{"formula": "triclinic Fe2HfSnO6", "sg": "P1, triclinic", "xc": "r²SCAN+U shifted to the HSE06 gap", "refractive index along c* at a wavelength of 589 nm": 2.08, "refractive index for 589 nm light polarised parallel to the b-axis": 2.11, "refractive index at 589 nm for light polarized at 30° to a": 2.12}
{"formula": "tetragonal RaCuFeCmO5", "sg": "P4mm, tetragonal", "xc": "r²SCAN+U shifted to the HSE06 gap", "refractive index at 589 nm (E ⊥ c)": 2.47, "index of refraction for c-polarized light (589 nm)": 2.12}